Computed values

formula  symmetry  method  absolute difference between the RPA and DFT formation energies [eV/atom]
ZrTaC2  R-3m  derived from VASP (r2SCAN) and from the RPA on formation and cohesion (on r2SCAN's orbitals)  0.038